Calculated properties

LaBN₂ in P1̄, conduction electrons
functional: r2SCAN with spin–orbit coupling
(S²σ/τ)_max at T = 300 K: 8.3 ×10¹⁰ W/(m K² s)
(S²σ/τ)_max at T = 600 K: 17 ×10¹⁰ W/(m K² s)
(S²σ/τ)_max at T = 900 K: 20 ×10¹⁰ W/(m K² s)

CaRu2P2 in I4/mmm, electrons
functional: r2SCAN with spin–orbit coupling
remark: The undoped crystal's own electrons and holes change the coefficient by 10 μV/K or more up to 10²¹ per cm³ at 300 K, up to 10²¹ at 600 K and up to 10²¹ at 900 K, and the second set's often at heavier doping and lower temperature too. Those values hang on the overlap, and on giving electrons and holes the same relaxation time. r2SCAN can close a real gap. HSE06 gives these bands no gap
(S²σ/τ)_max at T = 300 K: 0.021 ×10¹⁰ W/(m K² s)
(S²σ/τ)_max at T = 600 K: 0.081 ×10¹⁰ W/(m K² s)
(S²σ/τ)_max at T = 900 K: 0.12 ×10¹⁰ W/(m K² s)

Zr3O3N2 in Cm, electrons
functional: r2SCAN with spin–orbit coupling
(S²σ/τ)_max at T = 300 K: 9.7 ×10¹⁰ W/(m K² s)
(S²σ/τ)_max at T = 600 K: 29 ×10¹⁰ W/(m K² s)
(S²σ/τ)_max at T = 900 K: 45 ×10¹⁰ W/(m K² s)

MgSeO3 in Pnma, holes
functional: HSE06 with spin–orbit coupling
(S²σ/τ)_max at T = 300 K: 12 ×10¹⁰ W/(m K² s)
(S²σ/τ)_max at T = 600 K: 26 ×10¹⁰ W/(m K² s)
(S²σ/τ)_max at T = 900 K: 35 ×10¹⁰ W/(m K² s)

SnP2Se3S3 in R3, holes
functional: HSE06 with spin–orbit coupling
(S²σ/τ)_max at T = 300 K: 20 ×10¹⁰ W/(m K² s)
(S²σ/τ)_max at T = 600 K: 32 ×10¹⁰ W/(m K² s)
(S²σ/τ)_max at T = 900 K: 35 ×10¹⁰ W/(m K² s)

Sr3Ca3SnS8 in R-3m, electrons
functional: r2SCAN with spin–orbit coupling
(S²σ/τ)_max at T = 300 K: 2.5 ×10¹⁰ W/(m K² s)
(S²σ/τ)_max at T = 600 K: 6.7 ×10¹⁰ W/(m K² s)
(S²σ/τ)_max at T = 900 K: 12 ×10¹⁰ W/(m K² s)

CsN₂H₅ in Pnma, conduction electrons
functional: r2SCAN with spin–orbit coupling
(S²σ/τ)_max at T = 300 K: 2.7 ×10¹⁰ W/(m K² s)
(S²σ/τ)_max at T = 600 K: 7.5 ×10¹⁰ W/(m K² s)
(S²σ/τ)_max at T = 900 K: 14 ×10¹⁰ W/(m K² s)

NbInCaO₅ in C2/c, conduction electrons
functional: r2SCAN with spin–orbit coupling
maximum S²σ/τ at 600 K for abs(S) ≥ 100 μV/K: 8.6 ×10¹⁰ W/(m K² s)

zirconium fluoride in P2₁/c, mobile holes (h⁺)
functional: r2SCAN with spin–orbit coupling
remark: The holes are so heavy that they may hop rather than move in bands, which the calculation assumes
(S²σ/τ)_max at T = 300 K: 12 ×10¹⁰ W/(m K² s)
(S²σ/τ)_max at T = 600 K: 11 ×10¹⁰ W/(m K² s)
(S²σ/τ)_max at T = 900 K: 10 ×10¹⁰ W/(m K² s)

Hg₂AgBS₄ in Pmn2₁, conduction electrons
functional: r2SCAN with spin–orbit coupling
(S²σ/τ)_max at T = 300 K: 1.5 ×10¹⁰ W/(m K² s)
(S²σ/τ)_max at T = 600 K: 4.1 ×10¹⁰ W/(m K² s)
(S²σ/τ)_max at T = 900 K: 7.3 ×10¹⁰ W/(m K² s)

luzonite-type Ga₃InP₄, conduction electrons
functional: r2SCAN with spin–orbit coupling
maximum S²σ/τ at 300 K for abs(S) ≥ 100 μV/K: 6.2 ×10¹⁰ W/(m K² s)

CdMgGe₂P₄ in I4̄, mobile holes (h⁺)
functional: r2SCAN with spin–orbit coupling
(S²σ/τ)_max at T = 300 K: 15 ×10¹⁰ W/(m K² s)
(S²σ/τ)_max at T = 600 K: 45 ×10¹⁰ W/(m K² s)
(S²σ/τ)_max at T = 900 K: 69 ×10¹⁰ W/(m K² s)

P₂TeSe₆ in R3, conduction electrons
functional: r2SCAN with spin–orbit coupling
remark: The undoped crystal's own electrons and holes change the coefficient by 10 μV/K or more up to 10¹⁸ per cm³ at 900 K, and the second set's often at heavier doping and lower temperature too. Those values hang on the gap, and on giving electrons and holes the same relaxation time. r2SCAN usually makes a gap too narrow. HSE06 gives these bands a gap of 1.58 eV
(S²σ/τ)_max at T = 300 K: 8.8 ×10¹⁰ W/(m K² s)
(S²σ/τ)_max at T = 600 K: 13 ×10¹⁰ W/(m K² s)
(S²σ/τ)_max at T = 900 K: 16 ×10¹⁰ W/(m K² s)

SnMgTm in I4/mmm, conduction electrons
functional: HSE06
(S²σ/τ)_max at T = 300 K: 0.31 ×10¹⁰ W/(m K² s)
(S²σ/τ)_max at T = 600 K: 0.17 ×10¹⁰ W/(m K² s)
(S²σ/τ)_max at T = 900 K: 0.082 ×10¹⁰ W/(m K² s)

BiNdBa₂O₆ in C2/m, mobile holes (h⁺)
functional: r2SCAN with spin–orbit coupling
(S²σ/τ)_max at T = 300 K: 24 ×10¹⁰ W/(m K² s)
(S²σ/τ)_max at T = 600 K: 32 ×10¹⁰ W/(m K² s)
(S²σ/τ)_max at T = 900 K: 39 ×10¹⁰ W/(m K² s)

PdRb₃F₅ in P4/mbm, conduction electrons
functional: r2SCAN with spin–orbit coupling
remark: The electrons are so heavy that they may hop rather than move in bands, which the calculation assumes
(S²σ/τ)_max at T = 300 K: 1.1 ×10¹⁰ W/(m K² s)
(S²σ/τ)_max at T = 600 K: 0.59 ×10¹⁰ W/(m K² s)
(S²σ/τ)_max at T = 900 K: 0.40 ×10¹⁰ W/(m K² s)

In₂AsP in I4̄2d, mobile holes (h⁺)
functional: HSE06 with spin–orbit coupling
(S²σ/τ)_max at T = 300 K: 9.7 ×10¹⁰ W/(m K² s)
(S²σ/τ)_max at T = 600 K: 33 ×10¹⁰ W/(m K² s)
(S²σ/τ)_max at T = 900 K: 64 ×10¹⁰ W/(m K² s)

Ag₃LaSe₃ in R3̄, mobile holes (h⁺)
functional: r2SCAN with spin–orbit coupling
(S²σ/τ)_max at T = 300 K: 9.1 ×10¹⁰ W/(m K² s)
(S²σ/τ)_max at T = 600 K: 22 ×10¹⁰ W/(m K² s)
(S²σ/τ)_max at T = 900 K: 30 ×10¹⁰ W/(m K² s)

Ta₂ZnN₄ in Fd3̄m, conduction electrons
functional: r2SCAN with spin–orbit coupling
remark: The undoped crystal's own electrons and holes change the coefficient by 10 μV/K or more up to 10¹⁸ per cm³ at 600 K and up to 10¹⁹ at 900 K, and the second set's often at heavier doping and lower temperature too. Those values hang on the gap, and on giving electrons and holes the same relaxation time. r2SCAN usually makes a gap too narrow. HSE06 gives these bands a gap of 1.10 eV
maximum S²σ/τ at 900 K for abs(S) ≥ 100 μV/K: 19 ×10¹⁰ W/(m K² s)

CrLiRbO₄ in P31c, mobile holes (h⁺)
functional: r2SCAN with spin–orbit coupling
(S²σ/τ)_max at T = 300 K: 19 ×10¹⁰ W/(m K² s)
(S²σ/τ)_max at T = 600 K: 24 ×10¹⁰ W/(m K² s)
(S²σ/τ)_max at T = 900 K: 22 ×10¹⁰ W/(m K² s)

Bi₄Ca₃Ba₂ in P2₁/c, mobile holes (h⁺)
functional: HSE06 with spin–orbit coupling
(S²σ/τ)_max at T = 300 K: 6.9 ×10¹⁰ W/(m K² s)
(S²σ/τ)_max at T = 600 K: 12 ×10¹⁰ W/(m K² s)
(S²σ/τ)_max at T = 900 K: 14 ×10¹⁰ W/(m K² s)

triclinic distrontium divanadate, mobile holes (h⁺)
functional: r2SCAN with spin–orbit coupling
remark: The holes are so heavy that they may hop rather than move in bands, which the calculation assumes
(S²σ/τ)_max at T = 300 K: 2.1 ×10¹⁰ W/(m K² s)

HgC₄N₂H₄Br₂ in C2/m, conduction electrons
functional: HSE06 with spin–orbit coupling
(S²σ/τ)_max at T = 300 K: 5.1 ×10¹⁰ W/(m K² s)
(S²σ/τ)_max at T = 600 K: 11 ×10¹⁰ W/(m K² s)
(S²σ/τ)_max at T = 900 K: 15 ×10¹⁰ W/(m K² s)

Cd₄TeSe₂S in I4̄2m, conduction electrons
functional: HSE06 with spin–orbit coupling
(S²σ/τ)_max at T = 300 K: 1.4 ×10¹⁰ W/(m K² s)
(S²σ/τ)_max at T = 600 K: 3.8 ×10¹⁰ W/(m K² s)
(S²σ/τ)_max at T = 900 K: 6.8 ×10¹⁰ W/(m K² s)